First-principles data

DFT (r2SCAN) run on LuBiV₂O₈ (I4̄m2) finished: energy above hull = 12 meV/atom, cohesive energy = 5.89 eV/atom, density = 6.28 g/cm³, formation energy with spin-orbit coupling = -2.621 eV/atom
PET-MAD-S 1.6 (machine-learned potential) run on SrCuPF (P4/nmm) finished: lowest optical phonon at the zone centre (negative if imaginary) = 87.29 cm⁻¹
r2SCAN shifted to the HSE06 gap run on Ag2AuAsS4 (I-4) finished: theoretical onset above band gap = 0.02 eV, onset of direct absorption at 10 per μm = 1.77 eV, direct absorption at 589 nm = 27 per μm, efficiency of an ideal solar cell 0.5 μm thick by direct absorption = 29.2 %
DFT (r2SCAN) run on SrScPt₂Zn₂ (P3̄m1) finished: resistivity times mean free path along worst axis = 25.9 ×10⁻¹⁶ Ω m²
DFT (PBEsol) run on SnB₂Se₄ (I422) finished: theoretical smallest direct gap = 1.799 eV
HSE03 run on CuNiZn₂ (P4/mmm) finished: density of states within about 0.2 eV of the Fermi level = 0.351 states/eV per atom, mean Fermi velocity = 8.014 10⁵ m/s
hybrid DFT (HSE06) run on HgZnS₂ (Cm), sulfur-site vacancy (V_S), on the 2a site, fractional coordinates 0.44, 0, 0.78 finished: transition level above valence band (+2/0) = 0.94 eV, transition level below conduction band (+2/0) = 0.58 eV
DFT (r2SCAN) run on SrSc₄Al₅ (P4/mmm) finished: resistivity times mean free path along worst axis = 154 ×10⁻¹⁶ Ω m²
hybrid DFT (HSE06) run on hafnium zirconate (Cmmm), substitutional silicon impurity at the zirconium site (Si_Zr) finished: transition level above valence band (+4/+1) = 0.72 eV, transition level below conduction band (+4/+1) = 4.58 eV, transition level above valence band (+1/0) = 0.75 eV, transition level below conduction band (+1/0) = 4.56 eV
HSE06+SOC run on MgIn2O4 (P4122), holes finished: highest power factor over relaxation time (300 K) = 23 ×10¹⁰ W/(m K² s), highest power factor over relaxation time (600 K) = 30 ×10¹⁰ W/(m K² s), highest power factor over relaxation time (900 K) = 30 ×10¹⁰ W/(m K² s)
DFT (r2SCAN) run on LaPaPt₂Ge₂ (P3̄m1) finished: colour CIELAB (L*) = 71, colour CIELAB (a*) = 2, colour CIELAB (b*) = -3, colour CIELAB (C*) = 4
DFT (r2SCAN) run on Y4CTe2S (P2/m) finished: wavelength (dip in reflectance) = 460 nm, reflectance (dip in reflectance) = 26 %
HSE06+SOC run on AlSnSe2 (I4/mcm), electrons finished: Seebeck coefficient at 300 K (doping 1e+18 per cm³) = -3 μV/K, Seebeck coefficient at 300 K (doping 1e+19 per cm³) = -3 μV/K, Seebeck coefficient at 300 K (doping 1e+20 per cm³) = -2 μV/K, Seebeck coefficient at 300 K (doping 1e+21 per cm³) = -2 μV/K
DFT (r2SCAN) run on Ca₄LaPd₅ (P4/mmm) (remark: metallic, and in good metals electrons carry most of the heat) finished: bulk over shear modulus = 2.53, longitudinal sound speed = 3.87 km/s, transverse sound speed = 1.97 km/s, mean sound speed = 2.21 km/s, Debye temperature = 234 K, minimum lattice thermal conductivity = 0.55 W/(m K)
r2SCAN+rVV10 run on MgICl (C2/m) finished: mean Bader charge (Mg) = 1.71 e, mean Bader charge (I) = -0.81 e, mean Bader charge (Cl) = -0.90 e
GFN1-xTB (tight binding) run on B₄N₂PAs (P3m1), P = 6 GPa (remark: without LO-TO splitting) finished: highest zone-center phonon frequency = 998 cm⁻¹
DFT (r2SCAN) run on SrPtF₆ (R3̄m) finished: volume = 13.3 Å³ per atom
DFT (r2SCAN) run on Ag₂CdGeS₄ (I4̄) finished: volume = 23.1 Å³ per atom
hybrid DFT (HSE06) run on Cu₁.₂₅Ag₀.₇₅CdGeS₄ (Pmn2₁), substitutionally disordered alloy finished: theoretical band gap with spin-orbit coupling = 1.61 eV, theoretical gap bowing = 0.40 eV
DFT (r2SCAN) run on TaAlSi (Fdd2) finished: interband ε2 (0.5 eV) = 19, interband ε2 (0.75 eV) = 17, interband ε2 (1 eV) = 17, interband ε2 (1.25 eV) = 16, interband ε2 (1.5 eV) = 16, interband ε2 (2 eV) = 22
r2SCAN+SOC run on CaCd₂Sb₂ (P3̄m1) (remark: The undoped crystal's own electrons and holes change the coefficient by 10 μV/K or more up to 10¹⁸ per cm³ at 600 K and up to 10¹⁹ at 900 K, and the second set's often at heavier doping and lower temperature too. Those values, of which some even have their sign reversed, hang on the gap, and on giving electrons and holes the same relaxation time. r2SCAN usually makes a gap too narrow. HSE06 gives these bands a gap of 0.56 eV) finished: undoped conductivity over relaxation time (300 K) = 0.0012 ×10¹⁸ per Ω m s, undoped conductivity over relaxation time (600 K) = 0.12 ×10¹⁸ per Ω m s, undoped conductivity over relaxation time (900 K) = 0.80 ×10¹⁸ per Ω m s
DFT (PBEsol) run on Ga3AlSbAs3 (P3m1) finished: lowest optical phonon at the zone centre (negative if imaginary) = 40.50 cm⁻¹
PBEsol+DMFT run on Ni₅GaP (P4/mmm) finished: largest lasting moment of a d shell in the paramagnet = 0.035 μB, largest instantaneous moment of a d shell = 0.993 μB, mass enhancement of the quasiparticles = 1.325
hybrid DFT (HSE06) run on amorphous W₂₅O₇₅, electrons trapped by the film itself, average over sites (remark: this method failed its lab check; a learned potential made the glass) finished: effective correlation energy U (charge -1) = 0.44 eV
DFT (r2SCAN) run on KSO₂Cl (P2₁) finished: quadrupole coupling size (S) = 30.1 MHz, highest NQR line (S) = 15.9 MHz, field gradient Vzz (Cl) = 12.1 ×10²¹ V/m², field gradient's asymmetry (Cl) = 0.11, quadrupole coupling size (Cl) = 23.9 MHz, highest NQR line (Cl) = 12.0 MHz
DFT (PBEsol) run on LaCoSiP (P4/nmm) finished: density of states within about 0.4 eV of the Fermi level = 0.566 states/eV per atom, spin polarisation near the Fermi level = 11.86 %, largest spin moment on one atom = 0.374 μB
DFT (r2SCAN) run on Cu₂HfIn (Fm3̄m) finished: electrons per atom (filled shells, In 5p) = 2.8, band centre from the Fermi level (filled shells, In 5p) = -3.73 eV
DFT (r2SCAN) run on KEuPdO₃ (C2/m), (100) slab, outermost layer O, subsurface EuO finished: moment within spheres of topmost atoms (Eu) = 6.14 μB
r2SCAN+U run on MnAl2O4 spinel (Fd-3m), at 600 K finished: frequency below which heat is carried (50%) = 108 cm-1, frequency below which heat is carried (90%) = 342 cm-1
DFT (PBEsol) run on SnC₂Si₅ (P4̄2m) finished: volume = 15.5 Å³ per atom
DFT (r2SCAN) run on silver(I) iodide (Fm3̄m), (221) slab finished: surface ionization energy = 5.76 eV
DFT (r2SCAN) run on Sc₃Pt₂Ga (P4/mmm) finished: reflectance (450 nm) = 39 %, reflectance (550 nm) = 48 %, reflectance (633 nm) = 55 %, reflectance (650 nm) = 56 %